DFT results

When Ba3Pt4Ge4 (Immm) is calculated with DFT (r2SCAN), the volume of the unit cell (22 atoms) is 521.8 Å³ and the volume per atom is 23.72 Å³.
We ran r²SCAN+D4 on Lu3CuO6 (P-1) and found that its volume of the conventional unit cell (10 atoms) is 121.0 Å³.
When Ta3Ir4Co (P4/mmm) is calculated with SOGGA, the unit-cell volume is 117.8 Å³, the number of atoms in the cell is 8 and the volume per atom is 14.73 Å³.
When Ag2InAuSn2 (P-4m2, #115) is calculated with HISS, the cell volume V (6 atoms) is 140.6 Å³.
When CaLaON (Pbcm, #57) is calculated with DFT (r2SCAN), the volume of the unit cell is 301.9 Å³ and the number of atoms in the cell is 16.
We ran DFT-PBE on Ge3C5 (P-43m, #215) and found that its unit cell volume is 84.17 Å³ and its number of formula units Z is 1.
We ran HSE06+D3 on EuB6 (Pm-3m, #221) and found that its unit cell volume is 70.35 Å³ and its number of formula units Z is 1.
We ran DFT-PBEsol on Pb3Sn3S5Se (Cm, #8) and found that its unit cell volume is 605.4 Å³ and its number of formula units Z is 2.
When Co3Al4 (R-3m) is calculated with DFT (r2SCAN), the unit cell volume (hexagonal axes, Z = 3) is 266.7 Å³ and the volume per atom is 12.70 Å³.
We ran PET-OMAD-S (machine-learned potential) on CdMgS2 (R3m, #160) and found that its unit cell volume (hexagonal axes) is 283.5 Å³, its number of formula units Z is 3 and its volume per atom is 23.63 Å³.
We ran DFT (r2SCAN) on CuCd (Fd-3m, #227) and found that its volume of the conventional unit cell is 255.9 Å³ and its number of formula units Z is 8.
We ran DFT (r2SCAN) on Mg3Cu4Ga2 (C2/m, #12) and found that its conventional cell volume is 287.3 Å³, its number of formula units Z is 2 and its volume per atom is 15.96 Å³.
When hexagonal GaN is calculated with SCAN, the unit-cell volume (4 atoms) is 45.58 Å³.
When ilmenite-type LiTaO3 (R-3, #148) is calculated with PET-MAD-S 1.6+D3(BJ) (machine-learned potential), the unit-cell volume (hexagonal axes) is 327.1 Å³ and the number of atoms in the cell is 30.
We ran DFT (r2SCAN) on B2 MgPd and found that its cell volume is 31.55 Å³ and its number of formula units Z is 1.
We ran DFT-PBEsol on CO2 (C2221) and found that its unit cell volume is 188.8 Å³ and its number of formula units Z is 8.
When CoPtGa2O6 (I41/acd) is calculated with r²SCAN+U, the conventional cell volume is 1701 Å³ and the number of atoms in the cell is 160.
When Cu3VTe3Se (R3m, #160) is calculated with DFT (r2SCAN), the volume of the conventional unit cell (hexagonal axes, Z = 3) is 594.0 Å³.
When Nb3W2Mo2 (Fmmm, #69) is calculated with PET-MAD-S 1.6 (machine-learned potential), the conventional cell volume is 469.8 Å³, the number of formula units Z is 4 and the volume per atom is 16.78 Å³.
When In3Ga2Al2P7 (I-4m2, #119) is calculated with hybrid DFT (HSE06), the unit cell volume (28 atoms) is 632.4 Å³.
When Pd6AgAu3Sb2 (Cm) is calculated with DFT-PBEsol, the volume of the conventional unit cell is 392.4 Å³ and the number of formula units Z is 2.
When 2H-MoSeS (P63mc) is calculated with r²SCAN+rVV10, the unit cell volume (6 atoms) is 115.6 Å³ and the volume per atom is 19.27 Å³.
When HfSe2 (R-3m) is calculated with rev-vdW-DF2, the unit cell volume (hexagonal axes) is 232.3 Å³ and the number of atoms in the cell is 9.
We ran DFT (r2SCAN) on La4Cu3MoO12 (P21/m) and found that its volume of the unit cell (40 atoms) is 597.2 Å³.
When Ba2Cu3O4Cl2 (I4/mmm, #139) is calculated with PET-OMAD-S (machine-learned potential), the volume of the conventional unit cell (22 atoms) is 420.3 Å³ and the volume per atom is 19.11 Å³.
We ran PET-OMat-S (machine-learned potential) on Pd8Te (I4/mmm, #139) and found that its unit cell volume is 286.9 Å³ and its number of atoms in the cell is 18.
We ran rVV10 on CrSeI (P21/m, #11) and found that its conventional cell volume is 162.9 Å³, its number of formula units Z is 2 and its volume per atom is 27.15 Å³.
We ran DFT (r2SCAN) on CaHfZn (P4/nmm) and found that its unit cell volume (Z = 2) is 144.2 Å³.
When PdCoO2 delafossite is calculated with DFT-PBEsol, the volume of the conventional unit cell (hexagonal axes, Z = 3) is 120.9 Å³ and the volume per atom is 10.07 Å³.
When Ca4Co4SiGeN2 (C2/m) is calculated with DFT-PBEsol, the unit cell volume is 393.8 Å³ and the number of formula units Z is 2.
When Ca2BeN2 (Ibam) is calculated with HSEsol, the conventional cell volume is 238.0 Å³ and the number of atoms in the cell is 20.
We ran DFT (r2SCAN) on CaPd2As (Pnma, #62) and found that its volume of the unit cell (16 atoms) is 296.3 Å³ and its volume per atom is 18.52 Å³.